Calculations on Cs₂ZnTiO₄ (I4̄) with r²SCAN, static, by perturbation theory yield a largest static d for like polarisations of 6.73 pm/V and a powder-averaged static d of 4.92 pm/V.